Simulation summary

[r2SCAN with HSE06 band edges] silver titanium oxide (Ag2Ti4O9) (space group C2/m, monoclinic), Ag self-interstitial, in equilibrium with the phases into which the crystal would decompose: charge-state +3 formation energy (EF at the VB maximum) = -0.05 eV, charge-state +1 formation energy (EF at the VB maximum) = -0.97 eV, charge-state 0 formation energy (EF at the VB maximum) = 2.08 eV
[r²SCAN] ScZr2Ru intermetallic (space group P4mm, tetragonal): interband ε2 at 0.5 eV = 42, interband ε2 at 0.75 eV = 75, interband ε2 at 1 eV = 51, interband ε2 at 1.25 eV = 39, interband ε2 at 1.5 eV = 30, interband ε2 at 2 eV = 17
[r²SCAN] TaPd2Cu2 intermetallic (space group C2/m, monoclinic): density of states at the Fermi level with spin-orbit coupling = 0.28 per eV per atom
[r²SCAN] radium oxide (RaO) (space group P6_3/mmc, hexagonal): magnetic moment = 0.00 μ_B/atom